compound & space group & system & method & remark & substitutional energy [eV] \\
\hline
La2Ni3IrGe4 & No. 35 & As_Ge (next to 2 Ir and 2 Ni), 1 in 12 & BEEF-vdW & doubtful: it includes the strain energy of another functional's geometry & -0.17 \\